DFT results

| formula | symmetry | functional | total spin moment per formula unit [μB] |
|---|---|---|---|
| IrOsHfY | P4mm, #99 | GGA-PBE | 0.00 |